PBEsol+SOC gives RbY2InS4 (P-6m2) (remark: without LO-TO splitting) an ω_max(Γ) of 305 cm^-1.

DFT (PBEsol) gives dolomite-type BaB2SnO6 (-1.5% biaxial strain in the (0001) plane, other dimensions held) (remark: without LO-TO splitting) an ω_max(Γ) of 1250 cm^-1.